Simulation summary

r2SCAN gives AgIn5S8 (#216) a net moment of 0.00 μB per formula unit.
r²SCAN+rVV10 predicts that Hf3Rh4Cd2 (#139) has a net moment of 0.00 μB per formula unit.